wolframite-type scandium niobate, Ti replacing Nb (TiNb) / HSE06 / (3+/+) CTL above the VBM: 0.89 eV / (3+/+) CTL below the CBM: 4.32 eV / (+/-) CTL above the VBM: 1.26 eV / (+/-) CTL below the CBM: 3.94 eV